We ran r²SCAN on Sr2RuH6 in Fm-3m (temp. 300 K) and found that its isochoric volumetric heat capacity is 1.69 MJ/(m³ K) and its heat-capacity-weighted anharmonic phonon linewidth as a percentage of frequency is 1.5.
We ran r²SCAN on MgUB2O7 in Pbcm (temp. 300 K) and found that its isochoric volumetric heat capacity is 2.08 MJ/(m³ K).
We ran r²SCAN on rubidium indium diphosphate in P21/c (temp. 300 K) and found that its isochoric volumetric heat capacity is 1.89 MJ/(m³ K).
We ran r²SCAN on Ga2TiO5 in C2/c (temp. 300 K) and found that its isochoric volumetric heat capacity is 3.06 MJ/(m³ K) and its third-order force as a percentage of the second-order force for classical thermal displacements is 14.